Calculated properties

HSE run on BaHfAsPO₈ in Cm finished: unit cell volume = 372.2 Å³, number of atoms in the cell = 24
LDA run on Mg₂SSe in P4̄m2 finished: unit-cell volume = 94.00 Å³, number of formula units Z = 1, volume per atom = 23.50 Å³
GGA-PBEsol run on Hg₄SSeTe₂ in P4̄2m finished: unit-cell volume = 245.3 Å³, number of atoms in the cell = 8
HSEsol run on Hf₂Ti₉SbO₂₄ in P2 finished: volume of the unit cell (Z = 2) = 753.1 Å³
r²SCAN+U run on FeF₂ (iron(II) fluoride) in I4₁/amd finished: volume of the conventional unit cell = 185.9 Å³, number of formula units Z = 4, volume per atom = 15.49 Å³
SOGGA11 run on Ti₅Pb in Cmmm finished: cell volume = 228.8 Å³, number of atoms in the cell = 12
r²SCAN+rVV10 run on InGeTe3 in P-31m finished: volume of the unit cell (10 atoms) = 319.0 Å³
r²SCAN run on ZrGeAs in Pnma finished: cell volume (Z = 4) = 228.0 Å³
GGA-PBEsol run on CsTcF₆ in R3̄m finished: volume of the conventional unit cell (hexagonal axes, Z = 3) = 435.6 Å³
PET-MAD-S 1.6 (machine-learned potential) run on A15 Mo₃Ir finished: volume of the unit cell (Z = 2) = 122.3 Å³
HSE run on Pt₂NiSn in P4/mmm finished: volume of the unit cell = 60.17 Å³, number of atoms in the cell = 4
r²SCAN+rVV10 run on Rb₃Y₂AcTe₆ in C2/m finished: unit cell volume = 933.1 Å³, number of atoms in the cell = 24
GGA-PBEsol run on HfNbF₆ in Fm3̄m finished: unit-cell volume (32 atoms) = 558.0 Å³
GGA-PBE run on NiSi2 in Fm-3m finished: unit cell volume = 161.6 Å³, number of atoms in the cell = 12
PET-OMat-S+D3(BJ) (machine-learned potential) run on InTe in P63/mmc finished: unit cell volume (8 atoms) = 283.4 Å³
LDA run on Ti₂SiGeO₈ in Imm2 finished: unit cell volume = 222.1 Å³, number of atoms in the cell = 24
rMS-RPBEl run on Mg₂CdZnTe₄ in P4̄m2 finished: unit cell volume (8 atoms) = 269.4 Å³, volume per atom = 33.67 Å³
LDA run on CaLaAgTe₃ in P2₁/m finished: cell volume V (12 atoms) = 354.3 Å³, volume per atom = 29.53 Å³
r²SCAN run on Ta₂Ru₃Al in P4/mmm finished: unit cell volume = 89.49 Å³, number of formula units Z = 1
r²SCAN run on Mg₈PdPt₂ in C2/m finished: unit cell volume (22 atoms) = 407.7 Å³
r²SCAN run on Sr₂LaSbO₆ in R3̄ finished: volume of the conventional unit cell (hexagonal axes) = 456.9 Å³, number of atoms in the cell = 30
HSE12s run on BaAg₃Si in R3m finished: cell volume (hexagonal axes, Z = 3) = 365.6 Å³
SevenNet-l3i5 (machine-learned potential) run on perovskite calcium ferrate(IV) in Pnma finished: unit-cell volume = 224.1 Å³, number of atoms in the cell = 20, volume per atom = 11.20 Å³
HSE03 run on Re₄CoNiSn₆ in Immm finished: unit cell volume = 460.0 Å³, number of atoms in the cell = 24